First-principles data

yttrium iridium gold telluride (Y6Ir2AuTe3) in C2/m, monoclinic
functional: r2SCAN+rVV10
5s-projected electron count per Te site in the occupied bands: 1.7
occupied Te 5s band center relative to the Fermi level: -11.77 eV
5p-projected electron count per Te site in the occupied bands: 4.6
occupied Te 5p band center relative to the Fermi level: -3.34 eV

CuAu(101)/rhombohedral oxyfluoride-structured yttrium oxyfluoride (0001) interface
functional: r2SCAN+rVV10
equilibrium interface separation deq: 2.47 Å

hafnium titanium nickel arsenide (HfTi2Ni4As4) in Pm, monoclinic
functional: DFT-r2SCAN
remark: metallic, and in good metals electrons carry most of the heat
bulk-to-shear modulus ratio: 2.15
longitudinal acoustic velocity: 5.50 km/s
transverse speed of sound: 2.95 km/s
average speed of sound: 3.29 km/s
Debye temperature θD: 397 K
glass limit of κ_lat: 1.0 W/mK

CsHI2 in I4/mcm, tetragonal, [100] axis strained uniaxially by -0.5%
functional: r2SCAN+SOC
hole effective mass mh* harmonically averaged over directions: 0.809 m_e
total energy per atom referenced to zero strain: 0.034 meV per atom
uniaxial normal stress (compression negative): -0.052 GPa

intermetallic CrCoAl5 in P4/mmm, tetragonal
functional: DFT-r2SCAN
reflectance trough wavelength: 550 nm
dip reflectance: 46 %

CaZr(SO4)3 in R3c, rhombohedral
functional: DFT-r2SCAN
frequency ω of the strongest infrared-active mode: 945 cm⁻¹
intensity of the strongest infrared line: 3416 km/mol
total infrared intensity: 17113 km/mol
max. polar LO freq.: 1325 cm⁻¹

dysprosium aluminum carbide (DyAl3C3) in P63/mmc, hexagonal, V_C center, 4f site at (1/3, 2/3, 0.09)
functional: DFT-HSE06
remark: further charges may be stable; By its imaginary polar vibration the perfect crystal would distort at 0 K, and these numbers are for the undistorted form; 4f levels left out
(+2/+1) charge transition level above the VBM: 0.48 eV
(+2/+1) charge transition level below the CBM: 0.00 eV
(+1/0) charge transition level above the VBM: 0.48 eV
donor ionization energy (+1/0): 0.00 eV

a-Si-B-O (cation ratio Si:B = 52:48)
functional: DFT-r2SCAN
remark: a learned potential made the glass
static dielectric constant: 3.611

CaLa5In3 in P-62m
functional: DFT-r2SCAN
3d-projected local density of states at the Fermi level per eV per calcium atom: 0.10
5d-projected local density of states at the Fermi level per eV per lanthanum atom: 0.41
4f-projected local density of states at the Fermi level per eV per lanthanum atom: 0.046
5s-projected local density of states at the Fermi level per eV per indium atom: 0.007
5p-projected local density of states at the Fermi level per eV per indium atom: 0.22

RbY(TeO3)2 in Pnma, on the r2SCAN structure
functional: CAM-B3LYP
calculated minimum direct band gap: 7.29 eV

YbCd3O4 in Cmmm
functional: DFT-HSE06
maximum absolute local magnetic moment on Yb (atomic-sphere integration): 0.42 μB

lithium tin bismuth telluride (LiSn3BiTe5) in R3m, rhombohedral, (11-20) surface, 4.4-Å-thick slab
functional: DFT-r2SCAN
surface formation energy: 0.18 J m⁻²

intermetallic La2ScRh4Sn3 in P-4m2, tetragonal
functional: DFT-r2SCAN
DOS at the Fermi level (SOC included): 0.68 per eV per atom

MgHgZnCdTe4 in Cm, -2% biaxial strain in the (010) plane
functional: DFT-r2SCAN
total energy per atom referenced to zero strain: 5.408 meV per atom
mean in-plane stress (negative in compression): -1.279 GPa

silver indium selenide (AgInSe2) in Pmn21, orthorhombic
functional: DFT-PBEsol
E_form: -0.31 eV atom⁻¹
measured: AgInSe2 (I-42d): formation enthalpy = -241.8 kJ/mol, or -0.6265 eV/atom

iron nickel arsenide (Fe2Ni8As) in C2/m, monoclinic
functional: DFT-r2SCAN
ρλ figure of merit along the worst transport axis: 14.5 ×10⁻¹⁶ Ω m²
transport spin polarization: 71 %